{"formula": "Sr3Ga2Ge2", "sg": "C2/m", "xc": "r²SCAN", "mean Bader basin volume (Sr) [Å³]": 21.3, "mean Bader basin volume (Ga) [Å³]": 28.2, "mean Bader basin volume (Ge) [Å³]": 37.0}
{"formula": "CsCl-type YbIn", "xc": "r²SCAN", "mean Bader basin volume (Yb) [Å³]": 18.8, "mean Bader basin volume (In) [Å³]": 34.9}